First-principles data

When hexagonal VS (P-6m2) is calculated with r2SCAN+SOC, the V orbital moment for magnetization along the c axis is -0.004 μ_B and the m_orb(V) for M ∥ b is -0.004 μ_B.
When mobile holes (h⁺) in tetragonal AgCd2GaSe4 (I-42m) is calculated with HSE06+SOC, the S (600 K, doping 1e+18 cm⁻³) is 607 μV K⁻¹, the S (600 K, doping 1e+19 cm⁻³) is 411 μV K⁻¹, the S (600 K, doping 1e+20 cm⁻³) is 231 μV K⁻¹ and the S (600 K, doping 1e+21 cm⁻³) is 100 μV K⁻¹.
We ran DFT (r2SCAN) on orthorhombic Ca2NiCuGa (Imm2) and found that its ΔHf is -0.3 eV/atom.
We ran DFT (PBEsol) on rhombohedral Fe6InSi (R-3m) and found that its ΔHf is -0.1 eV/atom.
When vanadium substituting for Ni in CdI2-type NiO2 is calculated with hybrid DFT (HSE06), the donor level (1+/0) above Ev is 1.22 eV, the donor level (1+/0) below Ec is 1.26 eV, the acceptor level (0/1-) above Ev is 2.32 eV and the acceptor level (0/1-) below Ec is 0.17 eV.
When a LaSi2 contact on BP(110) is calculated with DFT (r2SCAN), the interfacial energy is 0.977 J/m².
When tetragonal TiCo2Al2 (I4/mmm) is calculated with DFT (PBEsol), the lowest ω_opt(Γ) (< 0 if imaginary) is 162.5 cm-1.
When rhombohedral MnTi3Sn2(PO4)6 (R3) is calculated with r2SCAN+U, the effective valence band density of states (300 K) is 1.7e+21 per cm³, the valence-band separation Ev1 − Ev2 within the VBM spin channel is 0.00 eV and the energy offset to the valence-band maximum of the other spin channel is 1.13 eV.
We ran r2SCAN+U on triclinic NiCo3F8 (P1) and found that its ΔHf is -2.2 eV/atom.
We ran DFT (r2SCAN) on tetragonal Mn3Pt4Ga (I4/mmm) and found that its Mn 3d electron count per atom (filled states) is 5.5, its EF-referenced center of mass of the occupied Mn 3d partial DOS is -3.19 eV, its Pt 5d electron count per atom (filled states) is 9.1, its EF-referenced center of mass of the occupied Pt 5d partial DOS is -3.82 eV, its Ga 4s electron count per atom (filled states) is 1.3 and its EF-referenced center of mass of the occupied Ga 4s partial DOS is -7.53 eV.
We ran r2SCAN+SOC on the trigonal Ca2Pd4InSn (10-10) surface (P-3m1) (11.8 Å film) and found that its work function is 3.4 eV.
When Pt4AgB (C2/c) is calculated with DFT (r2SCAN), the real part of the dielectric function at 633 nm is -8.0 and the absorptive part ε2 of the complex permittivity for 633 nm light is 18.